- TmPtIn in P-62m: r2SCAN superconducting gap Δ neglecting 4f magnetic moments 0.14 meV, London penetration depth λ_L without 4f magnetic moments 60 nm, coherence length ξ neglecting 4f moments 440 nm, electronic heat capacity coefficient renormalised by electron-phonon coupling 7.4 mJ/(K² mol of formula units), N(E_F) for both spins 0.69 per eV per atom, unscreened plasma frequency 4.0 eV
- PrPd2As2 in I4/mmm: r2SCAN superconducting gap Δ neglecting 4f magnetic moments 0.18 meV, relative width of the SC gap distribution (4f moments ignored) 68 %, London penetration depth λ_L without 4f magnetic moments 55 nm, coherence length ξ neglecting 4f moments 510 nm, electronic heat capacity coefficient renormalised by electron-phonon coupling 5.5 mJ/(K² mol of formula units), N(E_F) for both spins 0.30 per eV per atom